DFT-r2SCAN gives hexagonal FeNb3S6 in P6_322 a total spin moment of 0.00 μB/formula unit.
DFT-r2SCAN predicts that monoclinic La3Nb8O24 in C2/m has a total spin moment of 0.00 μB/formula unit.
DFT-r2SCAN predicts that AlB2-type MoB2 has a total spin moment of 0.00 μB/formula unit.
DFT-r2SCAN gives trigonal NiRuF6 in P312 (remark: another spin order may be lower) a total spin moment of 4.0 μB/formula unit.
DFT-PBE predicts that V6BC3 in P-3m1 has a total spin moment of 0.00 μB/formula unit.
DFT-r2SCAN predicts that hexagonal CrNb3S6 in P6_322 has a total spin moment of 3.02 μB/formula unit.
DFT-HSE06 gives tetragonal CaAu2S2 in I4_1/amd a total spin moment of 0.00 μB/formula unit.
DFT-r2SCAN gives tetragonal BaPd2As2 in I4/mmm a total spin moment of 0.00 μB/formula unit.
DFT-r2SCAN predicts that hexagonal RbGdPt6B2 in P6/mmm has a total spin moment of 0.00 μB/formula unit.
r2SCAN+rVV10 gives arsenopyrite FeAsS a total spin moment of 0.00 μB/formula unit.
DFT-PBEsol predicts that cubic FeGa in Pm-3m has a total spin moment of 0.70 μB/formula unit.
DFT-r2SCAN predicts that monoclinic KCa5Mg5AlSi12O36 in C2 has a total spin moment of 0.00 μB/formula unit.